a-O₆₆.₆₇Ti₃₃.₃₃, F interstitial
functional: HSE06 hybrid DFT
remark: this method missed its lab check; a learned potential made the glass; only 3 of 6 sites gave a value
standard deviation of the site distribution of vertical levels for the 0 to -1 transition, referenced to the valence band top: 0.22 eV

CoNi₄Rh₄ in I4/mmm, #139
functional: r2SCAN meta-GGA
interband ε2 at 3 eV: 14
interband ε2 at 5 eV: 4.9

Ta4Nb4Mo3 in C2/m
functional: r2SCAN meta-GGA
Ta 5d projected DOS at the Fermi level (states/eV per Ta atom): 0.94
Nb 4d projected DOS at the Fermi level (states/eV per Nb atom): 0.94
Mo 4d projected DOS at the Fermi level (states/eV per Mo atom): 0.59

Ti₃SnO₈ in Immm, #71
functional: B3LYP
calculated Eg: 3.62 eV

AlWO4 in Cmmm, at 300 K
functional: r2SCAN+U
phonon thermal conductivity: 21 W m⁻¹ K⁻¹
isotopically pure κph: 21 W m⁻¹ K⁻¹
κL at 100 nm grain size: 12 W m⁻¹ K⁻¹
thermal diffusivity due to phonons: 7.3 mm²/s
constant-volume volumetric heat capacity ρc_v: 2.88 MJ/(m³ K)
Cv-weighted anharmonic phonon linewidth as % of frequency: 2.6

FeTe6O13 in P-1
functional: r2SCAN+U
elastic shear modulus: 25.8 GPa
Young's modulus: 65.2 GPa
Poisson coefficient: 0.26
calculated density: 5.88 g cm⁻³
bulk modulus (K): 46.2 GPa
universal anisotropy index A^U: 2.0

K₃Cd₂RhO₆ in C2/m, #12
functional: r2SCAN meta-GGA
K 3p orbital occupancy per atom: 5.9
normalized first moment of the occupied K 3p projected density of states about EF: -13.26 eV
Cd 4d orbital occupancy per atom: 9.9
normalized first moment of the occupied Cd 4d projected density of states about EF: -7.19 eV
Rh 4d orbital occupancy per atom: 6.7
normalized first moment of the occupied Rh 4d projected density of states about EF: -3.90 eV

LiLaTe2 in Pmmn
functional: r2SCAN+rVV10
shortest Li–Te bond length: 2.75 Å
shortest La–Te bond length: 3.24 Å

C₁₀H₈N₄O₆V in P2₁, #4
functional: r2SCAN+rVV10
me* at 3° from a: 7.0 m0
effective electron mass in the b direction: 18 m0
effective mass of electrons at an angle of 3° to the normal of the ab plane: 43 m0

AlMo₅ in Cmmm, #65, (010)-plane biaxial strain: -1.5%
functional: HSEsol
density of states within about 0.2 eV of the Fermi energy: 0.595 states/eV per atom
strain-induced change in total energy: 7.619 meV atom⁻¹
mean in-plane stress (negative in compression): -5.574 GPa

Sc3CuGa3Ge2 in P-62m
functional: r2SCAN meta-GGA
elastic shear modulus: 50.9 GPa
Young's modulus: 130 GPa
Poisson coefficient: 0.27
calculated density: 5.95 g cm⁻³
bulk modulus (K): 96.0 GPa
universal anisotropy index A^U: 0.27

Ba₂ScCl₇ in P2₁, #4
functional: HSE06 hybrid DFT
calculated Eg: 5.06 eV

B20 PtAl
functional: r2SCAN meta-GGA
elastic shear modulus: 83 GPa
Young's modulus: 219 GPa

SrAu₅Al₂ in Immm, #71
functional: r2SCAN meta-GGA
g(EF): 0.33 per eV per atom

Cu₃VO₄ in I-42m, #121
functional: r2SCAN meta-GGA
effective hole mass parallel to the ab plane: 2.6 m0
hole mass parallel to the c-axis: 2.2 m0

Hg₃ZnS₄ in R3m, #160
functional: PBEsol+D3(BJ)
E_form: -0.37 eV atom⁻¹